Computed values

crystal & space group & method & result \\
\hline
fluorite-type LaH$_2$ & - & r²SCAN & mean La Bader volume 24.3 Å³; mean H Bader volume 10.6 Å³ \\
TbCuAs2 & P4/nmm & r²SCAN & mean Tb Bader volume 16.4 Å³; mean Cu Bader volume 12.8 Å³; mean As Bader volume 22.8 Å³ \\
Bi3AsTe3 & P21/m & r2SCAN+rVV10 & mean Bi Bader volume 27.0 Å³; mean As Bader volume 28.5 Å³; mean Te Bader volume 41.5 Å³ \\
cubic ScRuRhSi & F$\bar{4}$3m, No. 216 & r²SCAN & mean Sc Bader volume 8.8 Å³; mean Ru Bader volume 17.3 Å³; mean Rh Bader volume 17.2 Å³; mean Si Bader volume 12.9 Å³ \\
orthorhombic Rh$_6$Zn$_5$Sn & Cmmm, No. 65 & r²SCAN & mean Rh Bader volume 16.5 Å³; mean Zn Bader volume 10.6 Å³; mean Sn Bader volume 14.0 Å³ \\
orthorhombic Sc$_2$ZrPd$_3$ & Cmmm, No. 65 & r²SCAN & mean Sc Bader volume 11.0 Å³; mean Zr Bader volume 14.4 Å³; mean Pd Bader volume 24.2 Å³ \\
ZnPdF6 & R-3 & r²SCAN & mean Zn Bader volume 8.3 Å³; mean Pd Bader volume 10.3 Å³; mean F Bader volume 13.0 Å³ \\
orthorhombic Ce$_2$SiO$_4$Se & Pbcm, No. 57 & r2SCAN+U & mean Ce Bader volume 18.1 Å³; mean Si Bader volume 2.8 Å³; mean O Bader volume 13.8 Å³; mean Se Bader volume 32.7 Å³ \\
monoclinic NaGaSeS & Cc, No. 9 & r2SCAN+rVV10 & mean Na Bader volume 10.1 Å³; mean Ga Bader volume 13.3 Å³; mean Se Bader volume 37.6 Å³; mean S Bader volume 33.4 Å³ \\
La2Pd3AuSn2 & P3m1 & r²SCAN & mean La Bader volume 21.4 Å³; mean Pd Bader volume 21.4 Å³; mean Au Bader volume 25.6 Å³; mean Sn Bader volume 24.1 Å³ \\
monoclinic AuSbI$_4$ & C2/c, No. 15 & r2SCAN+rVV10 & mean Au Bader volume 33.4 Å³; mean Sb Bader volume 23.2 Å³; mean I Bader volume 46.2 Å³ \\
orthorhombic BaCuAl$_2$ & Cmcm, No. 63 & r²SCAN & mean Ba Bader volume 29.4 Å³; mean Cu Bader volume 26.2 Å³; mean Al Bader volume 19.8 Å³ \\